[r²SCAN+rVV10 shifted to the HSE06 gap] Br8In3PbTl3 (space group R-3m): theoretical absorption onset energy minus bandgap = 0.19 eV, direct absorption onset at α = 10 μm⁻¹ = 3.27 eV, α at 589 nm (direct transitions only) = 0.00 per μm, ideal PCE at 0.5 μm absorber thickness (direct transitions only) = 15.0 %
[r²SCAN+rVV10 shifted to the HSE06 gap] S2Se2Tl2U (space group Immm): theoretical absorption onset energy minus bandgap = 0.32 eV, direct absorption onset at α = 10 μm⁻¹ = 1.07 eV, α at 589 nm (direct transitions only) = 31 per μm, ideal PCE at 0.5 μm absorber thickness (direct transitions only) = 16.7 %
[r²SCAN+rVV10 shifted to the HSE06 gap] Na3PuTe6Y2 (space group C2/m): theoretical absorption onset energy minus bandgap = 0.38 eV, direct absorption onset at α = 10 μm⁻¹ = 3.07 eV, α at 589 nm (direct transitions only) = 0.50 per μm, ideal PCE at 0.5 μm absorber thickness (direct transitions only) = 14.9 %
[r²SCAN+rVV10 shifted to the HSE06 gap] ClGaPo (space group Pnnm): theoretical absorption onset energy minus bandgap = 0.04 eV, direct absorption onset at α = 10 μm⁻¹ = 2.99 eV, α at 589 nm (direct transitions only) = 0.00 per μm, ideal PCE at 0.5 μm absorber thickness (direct transitions only) = 16.8 %
[r²SCAN shifted to the HSE06 gap] Mg2S6SbTl3 (space group C2/m): theoretical absorption onset energy minus bandgap = 0.09 eV, direct absorption onset at α = 10 μm⁻¹ = 1.89 eV, α at 589 nm (direct transitions only) = 11 per μm, ideal PCE at 0.5 μm absorber thickness (direct transitions only) = 14.7 %
[r²SCAN shifted to the HSE06 gap] CeLi2Se3 (space group C2/m): theoretical absorption onset energy minus bandgap = 0.16 eV, direct absorption onset at α = 10 μm⁻¹ = 2.09 eV, α at 589 nm (direct transitions only) = 12 per μm, ideal PCE at 0.5 μm absorber thickness (direct transitions only) = 21.4 %
[r²SCAN shifted to the HSE06 gap] NaO2S (space group P2/c): theoretical absorption onset energy minus bandgap = 0.01 eV, direct absorption onset at α = 10 μm⁻¹ = 3.53 eV, α at 589 nm (direct transitions only) = 0.00 per μm, ideal PCE at 0.5 μm absorber thickness (direct transitions only) = 1.4 %
[r²SCAN+rVV10 shifted to the HSE06 gap] AgP2Se6Y (space group P-31c): theoretical absorption onset energy minus bandgap = 0.18 eV, direct absorption onset at α = 10 μm⁻¹ = 3.00 eV, α at 589 nm (direct transitions only) = 0.00 per μm, ideal PCE at 0.5 μm absorber thickness (direct transitions only) = 10.1 %
[r²SCAN shifted to the HSE06 gap] Ba2NbO6Pu (space group C2/m): theoretical absorption onset energy minus bandgap = 0.10 eV, direct absorption onset at α = 10 μm⁻¹ = 1.93 eV, α at 589 nm (direct transitions only) = 17 per μm, ideal PCE at 0.5 μm absorber thickness (direct transitions only) = 25.5 %
[r²SCAN+rVV10 shifted to the HSE06 gap] Bi2Cs2EuSr (space group P-4m2): theoretical absorption onset energy minus bandgap = 0.50 eV, direct absorption onset at α = 10 μm⁻¹ = 2.96 eV, α at 589 nm (direct transitions only) = 4.5 per μm, ideal PCE at 0.5 μm absorber thickness (direct transitions only) = 23.7 %
[r²SCAN shifted to the HSE06 gap] NpO5U (space group C2/c): theoretical absorption onset energy minus bandgap = 0.00 eV, direct absorption onset at α = 10 μm⁻¹ = 3.71 eV, α at 589 nm (direct transitions only) = 0.00 per μm, ideal PCE at 0.5 μm absorber thickness (direct transitions only) = 10.4 %
[r²SCAN+rVV10 shifted to the HSE06 gap] Na2CdUSe4 (space group P2/m): theoretical absorption onset energy minus bandgap = 0.36 eV, direct absorption onset at α = 10 μm⁻¹ = 3.12 eV, α at 589 nm (direct transitions only) = 0.00 per μm, ideal PCE at 0.5 μm absorber thickness (direct transitions only) = 9.1 %
[r²SCAN+U+rVV10 shifted to the HSE06 gap] AuBr8Fe2 (space group C2/m): theoretical absorption onset energy minus bandgap = 0.08 eV, direct absorption onset at α = 10 μm⁻¹ = 2.21 eV, α at 589 nm (direct transitions only) = 8.9 per μm, ideal PCE at 0.5 μm absorber thickness (direct transitions only) = 24.0 %
[r²SCAN shifted to the HSE06 gap] CsCu3Dy2S5 (space group Cmcm) (remark: 4f levels left out): theoretical absorption onset energy minus bandgap = 0.33 eV, direct absorption onset at α = 10 μm⁻¹ = 3.05 eV, α at 589 nm (direct transitions only) = 0.00 per μm, ideal PCE at 0.5 μm absorber thickness (direct transitions only) = 8.6 %
[r²SCAN+rVV10 shifted to the HSE06 gap] Ge2HgS2 (space group R-3m): theoretical absorption onset energy minus bandgap = 0.70 eV, direct absorption onset at α = 10 μm⁻¹ = 1.62 eV, α at 589 nm (direct transitions only) = 33 per μm, ideal PCE at 0.5 μm absorber thickness (direct transitions only) = 7.9 %
[r²SCAN shifted to the HSE06 gap] Ac3O10Re2 (space group C2/m): theoretical absorption onset energy minus bandgap = 0.15 eV, direct absorption onset at α = 10 μm⁻¹ = 1.41 eV, ideal PCE at 0.5 μm absorber thickness (direct transitions only) = 25.6 %
[r²SCAN+rVV10 shifted to the HSE06 gap] Br8CaTl2 (space group C2/m): theoretical absorption onset energy minus bandgap = 0.07 eV, direct absorption onset at α = 10 μm⁻¹ = 3.13 eV, α at 589 nm (direct transitions only) = 0.00 per μm, ideal PCE at 0.5 μm absorber thickness (direct transitions only) = 14.2 %
[r²SCAN shifted to the HSE06 gap] Cu2GeS3TeZn (space group Cm): theoretical absorption onset energy minus bandgap = 0.14 eV, direct absorption onset at α = 10 μm⁻¹ = 2.16 eV, α at 589 nm (direct transitions only) = 9.3 per μm, ideal PCE at 0.5 μm absorber thickness (direct transitions only) = 29.4 %
[r²SCAN+rVV10 shifted to the HSE06 gap] As6Pa2Rb3U (space group C2/m): theoretical absorption onset energy minus bandgap = 0.41 eV, α at 589 nm (direct transitions only) = 38 per μm, ideal PCE at 0.5 μm absorber thickness (direct transitions only) = 21.4 %
[r²SCAN shifted to the HSE06 gap + SOC] Cs3ScBi2 (space group Ibam): theoretical absorption onset energy minus bandgap = 0.45 eV, direct absorption onset at α = 10 μm⁻¹ = 1.62 eV, α at 589 nm (direct transitions only) = 21 per μm, ideal PCE at 0.5 μm absorber thickness (direct transitions only) = 17.6 %
[r²SCAN shifted to the HSE06 gap + SOC] BiSb3Se6 (space group P21/m): theoretical absorption onset energy minus bandgap = 0.27 eV, direct absorption onset at α = 10 μm⁻¹ = 1.37 eV, α at 589 nm (direct transitions only) = 39 per μm, ideal PCE at 0.5 μm absorber thickness (direct transitions only) = 15.0 %
[r²SCAN+rVV10 shifted to the HSE06 gap] KS3Te (space group P-1): theoretical absorption onset energy minus bandgap = 0.25 eV, direct absorption onset at α = 10 μm⁻¹ = 2.92 eV, α at 589 nm (direct transitions only) = 0.00 per μm, ideal PCE at 0.5 μm absorber thickness (direct transitions only) = 14.4 %
[r²SCAN+U shifted to the HSE06 gap] CaMoSiO5 (space group C2/c): theoretical absorption onset energy minus bandgap = 0.35 eV, direct absorption onset at α = 10 μm⁻¹ = 1.53 eV, ideal PCE at 0.5 μm absorber thickness (direct transitions only) = 21.4 %
[r²SCAN+rVV10 shifted to the HSE06 gap] Cd2STe (space group R3m): theoretical absorption onset energy minus bandgap = 0.05 eV, direct absorption onset at α = 10 μm⁻¹ = 3.23 eV, α at 589 nm (direct transitions only) = 3.7 per μm, ideal PCE at 0.5 μm absorber thickness (direct transitions only) = 24.8 %
[r²SCAN shifted to the HSE06 gap] La2BiH2I (space group P-3m1): theoretical absorption onset energy minus bandgap = 0.04 eV, direct absorption onset at α = 10 μm⁻¹ = 1.91 eV, α at 589 nm (direct transitions only) = 21 per μm, ideal PCE at 0.5 μm absorber thickness (direct transitions only) = 28.9 %
[r²SCAN+rVV10 shifted to the HSE06 gap] AgCl6KSc (space group C2): theoretical absorption onset energy minus bandgap = 0.15 eV, direct absorption onset at α = 10 μm⁻¹ = 2.46 eV, α at 589 nm (direct transitions only) = 0.57 per μm, ideal PCE at 0.5 μm absorber thickness (direct transitions only) = 16.4 %
[r²SCAN+rVV10 shifted to the HSE06 gap] Ba2Cu2HfSe5 (space group C2/m): theoretical absorption onset energy minus bandgap = 0.30 eV, direct absorption onset at α = 10 μm⁻¹ = 2.59 eV, α at 589 nm (direct transitions only) = 2.4 per μm, ideal PCE at 0.5 μm absorber thickness (direct transitions only) = 18.7 %
[r²SCAN shifted to the HSE06 gap + SOC] Sr3PbTe4 (space group Pmmm): theoretical absorption onset energy minus bandgap = 0.10 eV, direct absorption onset at α = 10 μm⁻¹ = 1.87 eV, ideal PCE at 0.5 μm absorber thickness (direct transitions only) = 25.0 %
[r²SCAN+rVV10 shifted to the HSE06 gap] BrI2Np (space group C2/m): theoretical absorption onset energy minus bandgap = 0.25 eV, direct absorption onset at α = 10 μm⁻¹ = 2.86 eV, α at 589 nm (direct transitions only) = 0.00 per μm, ideal PCE at 0.5 μm absorber thickness (direct transitions only) = 8.7 %
[r²SCAN+U shifted to the HSE06 gap] Cr3FO12Sr5 (space group P6_3): theoretical absorption onset energy minus bandgap = 0.07 eV, direct absorption onset at α = 10 μm⁻¹ = 4.22 eV, α at 589 nm (direct transitions only) = 0.00 per μm, ideal PCE at 0.5 μm absorber thickness (direct transitions only) = 9.2 %
[r²SCAN shifted to the HSE06 gap] AgCu2F8Ru (space group P-1): theoretical absorption onset energy minus bandgap = 0.00 eV, direct absorption onset at α = 10 μm⁻¹ = 2.07 eV, ideal PCE at 0.5 μm absorber thickness (direct transitions only) = 21.5 %
[r²SCAN+rVV10 shifted to the HSE06 gap] As2CeRa (space group R-3m): theoretical absorption onset energy minus bandgap = 0.22 eV, direct absorption onset at α = 10 μm⁻¹ = 1.37 eV, α at 589 nm (direct transitions only) = 54 per μm, ideal PCE at 0.5 μm absorber thickness (direct transitions only) = 25.1 %